Computed values

DFT-r2SCAN predicts that Au3GaAl2 in P21/m, no. 11 has a conventional cell volume (12 atoms) of 206.6 Å³ and a volume per atom of 17.22 Å³. PBEsol+D3(BJ) gives Al3N2Sb in P3m1, no. 156 a conventional cell volume (Z = 2) of 174.3 Å³. BEEF-vdW predicts that MgCd2HgTe4 in Pm has a conventional cell volume of 295.2 Å³, a number of formula units Z of 1 and a volume per atom of 36.90 Å³. DFT-PBE predicts that Al4AsPSb2 in Pm, no. 6 has a conventional cell volume of 207.1 Å³ and a number of formula units Z of 1. DFT-r2SCAN gives ThPt6B2 in R-3m a conventional cell volume (hexagonal axes, Z = 3) of 422.3 Å³ and a volume per atom of 15.64 Å³. r2SCAN+rVV10 gives BiP8Cl3 in Cm, no. 8 a conventional cell volume of 629.5 Å³ and a number of formula units Z of 2. DFT-PBEsol gives WNb in Pm-3m, no. 221 a conventional cell volume of 32.87 Å³ and a number of formula units Z of 1. MACE-MPA-0 (machine-learned potential) predicts that Fe2Si in P-3m1, no. 164 has a conventional cell volume of 65.78 Å³ and a number of formula units Z of 2. DFT-PBE gives ZrTiB4 in P6/mmm, no. 191 a conventional cell volume of 56.46 Å³, a number of formula units Z of 1 and a volume per atom of 9.410 Å³. PET-OMAD-S (machine-learned potential) gives In3As2Sb in Imm2, no. 44 a conventional cell volume of 362.8 Å³, a number of formula units Z of 2 and a volume per atom of 30.23 Å³. SevenNet-0 (machine-learned potential) predicts that B19 MoIr in Pmma, no. 51 has a conventional cell volume of 60.15 Å³ and a number of formula units Z of 2. optB86b-vdW gives Hg5S2Se3 in I-4m2 a conventional cell volume of 569.1 Å³ and a number of formula units Z of 2. DFT-r2SCAN gives Na3Zn2O4 in Pnnm, no. 58 a conventional cell volume (Z = 2) of 221.6 Å³ and a volume per atom of 12.31 Å³. DFT-r2SCAN gives Mn6Co5Ru in Immm, no. 71 a conventional cell volume of 284.2 Å³, a number of atoms in the cell of 24 and a volume per atom of 11.84 Å³. PET-OMat-S (machine-learned potential) predicts that delafossite CoPdO2 has a conventional cell volume (hexagonal axes) of 124.9 Å³ and a number of formula units Z of 3. r2SCAN+U gives Ag2NiF6 in C2/m, no. 12 a conventional cell volume (18 atoms) of 237.6 Å³ and a volume per atom of 13.20 Å³.